DFT-r2SCAN predicts that VTiC (P3m1) has an average volume per atom of 11.9 Å³/atom.
r2SCAN with HSE06 band edges gives antisite Sb on the Na sublattice in Na3SbO3 (I-43m) (Δμ at the growth limit of lowest defect ΔH_f) a defect formation energy ΔH_D,q (q = -2, E_F = E_V) of 9.07 eV.
r2SCAN+U gives NiDy2BaO5 (Pnma) (remark: 4f moments left out) a total magnetic moment per atom of 0.00 μ_B/atom.
r2SCAN+U gives Ti2CrO5 (P-1) (remark: without scattering by spins) a lattice thermal conductivity along the a axis at 300 K from the Boltzmann transport equation with r2SCAN+U of 14.87 W/m-K, a κ_lat,b (300 K, BTE, r²SCAN+U) of 13.78 W/m-K, a κ_ph ∥ c (300 K, BTE, r2SCAN with Hubbard U) of 14.48 W/m-K, a largest eigenvalue of κ_lat (r2SCAN+U, phonon BTE, T = 300 K) of 15.60 W/m-K and an average κ_L at 300 K without isotope scattering (r2SCAN+U, phonon BTE) of 14.25 W/m-K.
r2SCAN+U predicts that 21R hexagonal perovskite Mn5Ca2Ba7O20 has an average volume per atom of 14.8 Å³/atom.
PBEsol+DMFT predicts that Rh6CoTa (P4/mmm) has a computed E_g of 0.00 eV.
DFT-r2SCAN predicts that Cm6HfO12 (R-3) (remark: may be too low, without LO-TO splitting) has a maximum phonon frequency of 675 1/cm.
DFT-HSE06 gives BaTa2O6 (barium metatantalate) (P4/mmm) a computed minimum vertical band gap of 4.017 eV. Experiment gives BaTa2O6 (tetragonal, P4/mbm) a band gap of 3.8 eV.
DFT-r2SCAN gives Zn4Pt4Ca (P4_2/nmc) an interband part of Im ε(ω) at a photon energy of 3 eV of 11 and an interband part of Im ε(ω) at a photon energy of 5 eV of 6.1.
DFT (LDA) predicts that BaCaAu2Ag2 (P-3m1) has a mean density of states in a window of roughly ±0.2 eV centred on E_F of 0.303 states/eV per atom.
DFT-r2SCAN predicts that CoCrV2 (P4/mmm) has a magnetisation μ_0M of 0.26 T and a spin polarisation at the Fermi level of 80 %.
DFT-r2SCAN predicts that U2PaNiS5 (Cmc2_1) has a formation enthalpy of -1.68 eV/atom.